| formula | space group | theory | C_abs/V of a small sphere in water (400–700 nm) [μm²/μm³] | C_abs/V of a small sphere in water (700–1350 nm) [μm²/μm³] |
|---|---|---|---|---|
| Pd2CuAu2 | C2/m | DFT (r2SCAN) | 20 | 4.8 |